{"compound": "V4AuSiC2", "space_group": "#187", "system": "neutral C(Si), 32-atom cell", "method": "r²SCAN", "mean outward shift of the defect site's first shell of neighbours [Å]": -0.171, "largest shift of a host atom [Å]": 0.181}